Calculated properties

## MnTiCa2O6 in P4/mmm, tetragonal
r2SCAN results
remark: not the ground state
net magnetic moment: 3.02 μB per formula unit